{"formula": "rhombohedral Sr3Rh2Cu", "sg": "R-3c", "xc": "r²SCAN", "volume-normalized absorption cross section of a small nanosphere in water (400–700 nm) [μm²/μm³]": 21, "volume-normalized absorption cross section of a small nanosphere in water (700–1350 nm) [μm²/μm³]": 5.8}
{"formula": "CaIn2P2(10-10) [P63/mmc] deposited on InP(110) [F-43m]", "xc": "r2SCAN+rVV10", "work of separation W_sep [J m⁻²]": 0.82, "shortest interatomic distance across the interface [angstrom]": 2.54, "interfacial dipole shift [eV]": -1.03}
{"formula": "monoclinic PtCoAl", "sg": "C2/m", "xc": "GGA-PBEsol", "remark": "without LO-TO splitting", "highest optical phonon frequency at Γ [1/cm]": 323}
{"formula": "YSiF7", "sg": "P21", "xc": "r²SCAN", "remark": "without LO-TO splitting", "highest optical phonon frequency at Γ [1/cm]": 744}
{"formula": "trigonal FeZnSb2", "sg": "P-3m1", "xc": "r²SCAN", "volume-normalized absorption cross section of a small nanosphere in water (400–700 nm) [μm²/μm³]": 12, "volume-normalized absorption cross section of a small nanosphere in water (700–1350 nm) [μm²/μm³]": 4.1}
{"formula": "Ni2VTeSe2", "sg": "P21/m", "xc": "r2SCAN+rVV10", "largest spin magnetic moment in an atom-centered sphere [μB]": 1.05}
{"formula": "Tl2HfBr2Cl4", "sg": "C2/m", "xc": "r2SCAN+rVV10", "average volume of thallium atoms by Bader partitioning [Å³]": 30.9, "average volume of hafnium atoms by Bader partitioning [Å³]": 11.6, "average volume of bromine atoms by Bader partitioning [Å³]": 33.5, "average volume of chlorine atoms by Bader partitioning [Å³]": 29.1}
{"formula": "tetragonal SrC2", "case": "negative charge carriers (e⁻)", "xc": "r2SCAN + SOC", "peak relaxation-time-normalized power factor at room temperature [×10¹⁰ W/(m K² s)]": 7.3, "peak relaxation-time-normalized power factor at 600 K [×10¹⁰ W/(m K² s)]": 20, "peak relaxation-time-normalized power factor at 900 K [×10¹⁰ W/(m K² s)]": 37}
{"formula": "monoclinic Ba2CuF6", "sg": "C2/m", "xc": "r²SCAN", "E_above_hull [meV/atom]": 29, "cohesive energy of the solid [eV atom⁻¹]": 4.88, "ρ [g/cc]": 5.77}
{"formula": "tetragonal BaZnSnSi2", "sg": "I-4m2", "xc": "WC", "N(E) within ~0.2 eV of E_F [states/eV per atom]": 0.407}
{"formula": "Pd7ZnP2Te2", "sg": "I4/mmm", "xc": "r²SCAN", "plasma frequency [eV]": 4.44, "v_F,rms [×10⁵ m/s]": 5.67, "ρ·λ [×10⁻¹⁶ Ω m²]": 15.7, "ħω_p,min [eV]": 2.75, "ω_p,max [eV]": 5.08, "ρ × λ (best axis) [×10⁻¹⁶ Ω m²]": 12.6}
{"formula": "tetragonal Be5Te3Se2", "sg": "I-4m2", "case": "selenium-on-tellurium antisite defect (Se_Te), 4f position, fractional coordinates 0, 0.5, 0.64, optimal growth conditions for forming this defect", "xc": "r2SCAN with HSE06 band edges", "defect formation energy at mid-gap [eV]": 0.05}
{"formula": "cubic Mg3Pd20Si6", "sg": "Fm-3m", "xc": "r²SCAN", "bulk modulus B [GPa]": 159}
{"formula": "orthorhombic TiGeO4", "sg": "Cmmm", "case": "oxygen self-interstitial (O_i), at the defect's most favorable μ limit", "xc": "r2SCAN with HSE06 band edges", "remark": "further charges may be stable", "defect formation energy at mid-gap [eV]": 3.79}
{"formula": "tetragonal LaPuO2Te", "sg": "I4mm", "xc": "r²SCAN", "E_above_hull [meV/atom]": 3, "cohesive energy of the solid [eV atom⁻¹]": 6.13, "ρ [g/cc]": 8.38, "formation energy per atom including spin-orbit coupling [eV atom⁻¹]": -3.094}
{"formula": "Bi2Mo3O12", "sg": "P21/c", "xc": "r²SCAN", "centre of the most intense infrared absorption band [1/cm]": 544, "highest infrared intensity among the vibrational modes [km/mol]": 3407, "total IR intensity [km/mol]": 20455, "highest polar LO phonon frequency [1/cm]": 981}